With rVV10, we obtain for krypton (space group Fm-3m, #225) an electron band mass of 0.42 m_0. Measurements on Kr (solid, Fm-3m) find an electron mass of 0.5 m_e (from Wannier series of methyl iodide impurity, impurity absorption spectra). With PBEsol, we obtain for ordered MgP₀.₅As₁.₅ (space group Cmc2₁, #36) an electron band mass of 0.42 m_0. Calculations on Sr₂IO₅ (space group C2, #5) with r2SCAN yield an electron band mass of 2.70 m_0.